Task: estimate the r2SCAN meta-GGA result for the barium nickel carbide Ba₂NiC₂ (P3̄m1, #164).
Answer: product of resistivity and electron mean free path along the least favourable axis 52.5 ×10⁻¹⁶ Ω m² and spin polarization of the current 4 %

Q: What does r²SCAN+rVV10 give for Cmcm ZrSi2(021) on I4/mmm SrGa4(101)?
A: The work of separation is 1.83 J/m2, the closest atomic contact across the interface is 2.35 Å and the contact potential across the interface is 0.65 eV.